At the r²SCAN+rVV10 level, As11S11Sb17Se61 glass (remark: a learned potential made the glass) shows a Born effective charge averaged over As atoms of 2.03 e, a Born effective charge averaged over S atoms of -1.52 e, a Born effective charge averaged over Sb atoms of 3.03 e and a Born effective charge averaged over Se atoms of -0.96 e.
According to r²SCAN+rVV10, B0.4O0.6 glass (remark: a learned potential made the glass) has a Born effective charge averaged over B atoms of 2.25 e and a Born effective charge averaged over O atoms of -1.50 e.
According to r²SCAN+rVV10, HfO2-WO3-La2O3 glass (39 mol% WO3 and 2.6 mol% La2O3, balance HfO2) (remark: a learned potential made the glass) has a Born effective charge averaged over Hf atoms of 5.11 e, a Born effective charge averaged over La atoms of 4.61 e, a Born effective charge averaged over O atoms of -2.22 e and a Born effective charge averaged over W atoms of 5.39 e.
At the r²SCAN+rVV10 level, Sb48Se23Te29 glass (remark: a learned potential made the glass) shows a Born effective charge averaged over Sb atoms of 2.66 e, a Born effective charge averaged over Se atoms of -2.72 e and a Born effective charge averaged over Te atoms of -2.30 e.
According to r²SCAN+rVV10, Se57Si43 glass (remark: a learned potential made the glass) has a Born effective charge averaged over Se atoms of -1.22 e and a Born effective charge averaged over Si atoms of 1.62 e.
According to r²SCAN+rVV10, SnO2-ZnO-HfO2 glass (24 mol% ZnO and 14 mol% HfO2, balance SnO2) (remark: a learned potential made the glass) has a Born effective charge averaged over Hf atoms of 4.90 e, a Born effective charge averaged over O atoms of -2.14 e, a Born effective charge averaged over Sn atoms of 4.10 e and a Born effective charge averaged over Zn atoms of 2.25 e.
At the r²SCAN+rVV10 level, Nb2O5-Bi2O3 glass (27 mol% Bi2O3, balance Nb2O5) (remark: a learned potential made the glass) shows a Born effective charge averaged over Bi atoms of 4.63 e, a Born effective charge averaged over Nb atoms of 6.02 e and a Born effective charge averaged over O atoms of -2.54 e.
According to r²SCAN+rVV10, SnO2-In2O3-ZrO2 glass (31.2 mol% ZrO2 and 15.6 mol% In2O3, balance SnO2) (remark: a learned potential made the glass) has a Born effective charge averaged over In atoms of 3.39 e, a Born effective charge averaged over O atoms of -2.23 e, a Born effective charge averaged over Sn atoms of 4.14 e and a Born effective charge averaged over Zr atoms of 4.93 e.